DFT results

EAM (force field) predicts that Cu3Al5 (P-6m2) has a unit cell volume of 119.9 Å³ and a number of atoms in the cell of 8.
MACE-MPA-0 (machine-learned potential) predicts that RuNiCo (P3m1) has a volume of the conventional unit cell (3 atoms) of 36.58 Å³.
HSEsol gives MnWPt10 (C2/m) (remark: not the ground state) a cell volume of 354.8 Å³ and a number of atoms in the cell of 24.
PET-OMAD-S (machine-learned potential) gives wurtzite CuI a unit cell volume of 105.7 Å³ and a number of atoms in the cell of 4.
DFT (PBEsol) predicts that CaMg5As4 (P-3m1) has a unit-cell volume of 219.8 Å³ and a number of formula units Z of 1.
PET-MAD-S 1.6 (machine-learned potential) gives GaB3As4 (P-43m) a volume of the conventional unit cell of 126.5 Å³ and a number of atoms in the cell of 8.
DFT (PBE) gives V9Ga10Al2 (C2/m) a unit cell volume (Z = 2) of 653.5 Å³.
DFT (PBE) gives Ni2AgCuSn4 (P2/m) a cell volume V (8 atoms) of 159.7 Å³ and a volume per atom of 19.96 Å³.